Calculated properties

[r2SCAN+U] CeVO4F [Pnma]: volume = 14.9 Å³ per atom
[r2SCAN meta-GGA] Si2YZr [Pmc2_1]: unscreened plasma energy of free electrons = 3.13 eV, least unscreened plasma energy over polarisations = 2.34 eV, lowest plasmon = 16.45 eV, sunlight absorbed by an opaque piece = 49 %, daylight through a 10 nm film = 29 %, width of hyperbolic range = 0.00 eV
[r2SCAN meta-GGA] isoferroplatinum (FePt3): shear modulus = 96 GPa, Young's modulus = 254 GPa
[r2SCAN meta-GGA] MoN2Zr (101) [Pnma], terminated by Zr over N: work function = 3.51 eV
[r2SCAN + SOC] C12H11NO6 [P-1]: valence spin splitting = 0.00 meV, valence spin splitting coefficient α = 0.00 eV Å, conduction spin splitting = 0.00 meV, conduction spin splitting coefficient α = 0.00 eV Å
[r2SCAN+U shifted to the HSE06 gap] LiNi2O10P3 [P2_1/m]: refractive index at 589 nm (at 12° from c) = 1.69, refractive index at 589 nm (at 20° from a) = 1.69, refractive index at 589 nm (along b) = 1.70
[PET-OMAD-S (machine-learned potential)] SrAl2SnSi [I4mm] (remark: doubtful: it relaxed to a cell whose proportions differ from the given one's by over 8%): elastic constant C44 = 4.15 GPa, Poisson's ratio (Hill average) = 0.416, longitudinal speed of sound in a polycrystal = 3.585 km/s, transverse speed of sound in a polycrystal = 1.356 km/s, elastic Debye temperature = 160.7 K
[r2SCAN meta-GGA] O8S2ScTl [P-3m1]: hole mass (in the ab plane) = 3.7 m_e, hole mass (along c) = 5.0 m_e
[r2SCAN+rVV10] K3VS4 [Pnma]: elastic constant (C44) = 9.9 GPa, elastic constant (C55) = 10.8 GPa, elastic constant (C66) = 11.2 GPa
[r2SCAN+rVV10] Ag2O5S2 [Imm2]: volume = 14.0 Å³ per atom
[r2SCAN+rVV10] Cl6CsMgPb [P312]: largest spin moment within a sphere = 0.19 μB
[r2SCAN meta-GGA] Co2NpRb2S4 [C2/m]: magnetisation = 0.054 T, spin polarisation at Fermi level = -100 %
[r2SCAN shifted to the HSE06 gap] NpO6SrV [P312]: refractive index at 589 nm (across c) = 2.54, refractive index at 589 nm (along c) = 1.98
[HSE06 hybrid DFT] Gd4O12Zr3 [P-1]: electronic permittivity = 4.11, refractive index = 2.03, birefringence = 0.035, reflectance below the gap = 0.115, electronic polarisability = 31.3 Å³ per formula unit
[r2SCAN meta-GGA] Y2RuB6 [Pbam], (041) surface: work function = 3.75 eV
[r2SCAN meta-GGA] Al8Nb3Ti [I4/mmm]: formation energy = -0.46 eV per atom
[r2SCAN meta-GGA] GaInO5Zn2 [P6_3/mmc], at 300 kelvin: lattice thermal conductivity (a) = 27 W/(m K), lattice thermal conductivity (b) = 27 W/(m K), lattice thermal conductivity (c) = 15 W/(m K)
[r2SCAN with HSE06 band edges] rutile TiO2 [P42/mnm], H on O's site (remark: further charges may be stable): emission width at 300 K (hole capture at charge 0) = 0.55 eV
[r2SCAN meta-GGA] B2Ru [Pmmn], isolated Al solute atom (remark: it replaces Ru; with a chemical potential of -0.94 eV for the replaced atom): heat of solution from its element = 0.62 eV
[SevenNet-l3i5 (machine-learned potential)] antiperovskite AlCLu3: lowest optical phonon at the zone centre (negative if imaginary) = 76.04 cm⁻¹
[DFT-LDA] ReB2 [P63/mmc]: volume = 8.6 Å³ per atom
[GGA-PBEsol] Al3Sr2 [Fdd2], lattice fixed to that of Ca2Al3: calculated band gap = 0.00 eV
[r2SCAN meta-GGA] BCaCo2P [I4mm]: field gradient Vzz (P) = -0.02 ×10²¹ V/m²
[r2SCAN+U] MnCmGeO5 [P-1]: formation energy = -2.55 eV per atom